First-principles data

compound & space group & case & method & remark & result \\
\hline
ZnIn₂Se₂S₂ & P1, #1 & Mg substituting for In (Mg_In), site at 0.5 0.49 0.0, multiplicity 1, Wyckoff letter a & r2SCAN+rVV10 with HSE06 band edges & further charges may be stable & no. of unpaired e⁻ (charge 0) 1; no. of unpaired e⁻ (charge -1) 0.00 \\
monolayer GaSe stacked on monolayer Bi₂Te₂S & - & - & r2SCAN+rVV10 with HSE06 band edges & this method failed a lab check: barrier for holes & valence band discontinuity ΔEv (positive if higher in Bi₂Te₂S) 0.703 eV \\
Sr3Pt4Al4 & Cmcm & - & r²SCAN & - & hyperbolic window width 0.00 eV; mean imaginary dielectric constant ε₂ due to interband transitions at wavelengths of 800 to 2500 nm 43 \\
ScMgAl & P6₃/mmc, #194 & - & r²SCAN & - & modulus of elasticity in shear 52.2 GPa; Young's modulus 124 GPa; Poisson's ratio σ 0.19; D_calc 2.60 g/cm^3; hydrostatic bulk modulus 66.5 GPa; universal elastic anisotropy index 0.02 \\
CrCm₆Ge₂S₁₄ & P1, #1 & - & r²SCAN & - & abs(m_spin) on Cr (SOC) 3.30 μB; Cm-site μ_spin magnitude (incl. SO coupling) 6.52 μB \\
Ca₃MgFe₂(CO₃)₆ & P1̄, #2 & T = 600 K & r2SCAN+U & - & κL along a in a single 100 nm grain 2.4 W/(m·K); intragrain lattice thermal conductivity along b for a grain size of 100 nm 2.3 W/(m·K); intragrain lattice thermal conductivity along c for a grain size of 100 nm 1.7 W/(m·K) \\
Ta₃Mn₂Fe & P4/mmm, #123 & - & HSE & doubtful: the cell isn't fully relaxed & mean atomic volume 14.3 Å3/atom \\
Bi2Sn2O7 & P212121 & - & r²SCAN & - & incompressibility 114 GPa \\
Ba₃Ge₂P₄ & C2/c, #15 & - & r2SCAN+rVV10 & - & effective mass of electrons 0.44 m_e \\
InGaY₂N₄ & R3m, #160 & ε_[112̄0] = +2.4%, uniaxial & r²SCAN & - & length of lattice vector c 34.72 Å; D_calc 5.438 g/cm^3; mean nearest-neighbour (NN) spacing 2.114 Å; d_min(Ga–first shell) 1.925 Å; longest Ga–X distance (X = first-shell neighbor) 2.161 Å; average transverse strain -0.809 % \\
BaMg₂Zn₂Ge₂ & R3̄m, #166 & - & r²SCAN & - & ρ × λ (worst axis) 42.1 ×10⁻¹⁶ Ω m² \\
TiSnO₄ & Cmmm, #65 & - & r²SCAN & - & percent expansion of the a axis for 1% volume expansion 0.38; percent change in lattice parameter b per 1% change in volume 0.42; percent expansion of the c axis for 1% volume expansion 0.20 \\
LiBaPuO₃ & P2₁/m, #11 & - & r²SCAN & - & net spin moment 0.00 μB/atom \\
Zn5InGaO8 & P2/m & - & HSE & - & computed band gap 2.76 eV \\
SnS2 & R-3m & - & r2SCAN+rVV10 and r2SCAN & - & centre of the most intense infrared absorption band 209 cm⁻¹; band strength A of the most intense IR absorption 1094 km/mol; ΣI_IR 1132 km/mol; highest longitudinal-optic (LO) polar mode frequency 362 cm⁻¹ \\
U₄Ru₇Ge₆ & Im3̄m, #229 & - & r²SCAN & - & ΔEf -0.58 eV per atom \\